Simulation summary

crystal, space group, case, method, result
cubic Hf2TcIr, "Fm-3m, No. 225", -, "r²SCAN, harmonic", upper edge divided by lower edge of the lowest-frequency gap in the r2SCAN phonon spectrum (set to 1 without a gap) 1; ZPVE (r²SCAN) 28.3 meV atom⁻¹; vibrational contribution to the entropy at 298 K using the r²SCAN functional 137.6 J/(mol K)
orthorhombic LaCu3Al2, "Cmmm, No. 65", -, "r²SCAN, harmonic", upper edge divided by lower edge of the lowest-frequency gap in the r2SCAN phonon spectrum (set to 1 without a gap) 1; ZPVE (r²SCAN) 31.8 meV atom⁻¹; vibrational contribution to the entropy at 298 K using the r²SCAN functional 198.0 J/(mol K)
hexagonal NbAu2, "P6/mmm, No. 191", element: Au, "r²SCAN, harmonic", upper edge divided by lower edge of the lowest-frequency gap in the r2SCAN phonon spectrum (set to 1 without a gap) 1; ZPVE (r²SCAN) 23.6 meV atom⁻¹; vibrational contribution to the entropy at 298 K using the r²SCAN functional 118.8 J/(mol K); centroid of the Au-projected phonon DOS calculated with r2SCAN 119 1/cm; Au-sublattice mean force constant at the r2SCAN level 189 N/m
K6HgTeSe3, P63mc, element: K, "r²SCAN+rVV10, harmonic", upper edge divided by lower edge of the lowest-frequency gap in the r2SCAN phonon spectrum (set to 1 without a gap) 1; ZPVE (r²SCAN) 18.7 meV atom⁻¹; vibrational contribution to the entropy at 298 K using the r²SCAN functional 503 J/(mol K); centroid of the K-projected phonon DOS calculated with r2SCAN 109 1/cm; average K force constant (r2SCAN+vdW) 30 N/m; one-dimensional root-mean-square displacement of potassium at 0 K from r2SCAN 0.068 Å
cubic Sc3ZnO, "Pm-3m, No. 221", -, "r²SCAN, harmonic", upper edge divided by lower edge of the lowest-frequency gap in the r2SCAN phonon spectrum (set to 1 without a gap) 1.15; ZPVE (r²SCAN) 45.0 meV atom⁻¹; vibrational contribution to the entropy at 298 K using the r²SCAN functional 131.5 J/(mol K); harmonic heat capacity at 298 K by r2SCAN 109.0 J/(mol K)
orthorhombic CaMg2Ag, "Cmcm, No. 63", -, "r²SCAN, harmonic", upper edge divided by lower edge of the lowest-frequency gap in the r2SCAN phonon spectrum (set to 1 without a gap) 1; ZPVE (r²SCAN) 27.5 meV atom⁻¹; vibrational contribution to the entropy at 298 K using the r²SCAN functional 144.4 J/(mol K)
tetragonal BiPaO4, "I4_1/amd, No. 141", -, "r²SCAN, harmonic", upper edge divided by lower edge of the lowest-frequency gap in the r2SCAN phonon spectrum (set to 1 without a gap) 1.02; ZPVE (r²SCAN) 51.8 meV atom⁻¹; vibrational contribution to the entropy at 298 K using the r²SCAN functional 152.4 J/(mol K)
monoclinic ZnBeGe2N4, "Pc, No. 7", element: Ge, "r²SCAN+rVV10, harmonic", upper edge divided by lower edge of the lowest-frequency gap in the r2SCAN phonon spectrum (set to 1 without a gap) 1.37; ZPVE (r²SCAN) 88.9 meV atom⁻¹; vibrational contribution to the entropy at 298 K using the r²SCAN functional 107.2 J/(mol K); centroid of the Ge-projected phonon DOS calculated with r2SCAN 287 1/cm; Ge-sublattice mean force constant at the r2SCAN level 464 N/m